Calculated properties

HSE run on NaBeAlP₂ in P2₁/m finished: calculated band gap = 2.09 eV
r²SCAN run on Sr₃PdGa₅ in P-62m finished: calculated band gap = 0.00 eV
GW (G0W0@r2SCAN) run on antifluorite rubidium monoxide finished: calculated band gap = 3.11 eV
DFT-LDA run on AlBN2 in P-4m2 finished: calculated band gap = 3.01 eV
PBEsol+D3 run on CdO (cadmium oxide) in P4₂/mnm, (001)-oriented surface, thickness t = 5.4 Å finished: calculated band gap = 0.40 eV; vs lab value: bulk CdO (Fm-3m): optical gap = 2.3 eV
r²SCAN run on ThCoSi in I4₁md finished: calculated band gap = 0.00 eV
G0W0 with spin-orbit coupling run on KIrPbH6 in F-43m finished: calculated band gap = 3.16 eV
GGA-PBE run on ordered Hg₀.₅Cd₀.₅Te in P-4m2 finished: calculated band gap = 0.00 eV